DFT results

With r2SCAN+U, we obtain for MoSc2Na3O6 [C2/m] a net moment of 0.00 μB/formula unit. With r2SCAN+rVV10, we obtain for CrCaH6 [R-3] (remark: another spin order may be lower) a net moment of 2.54 μB per formula unit.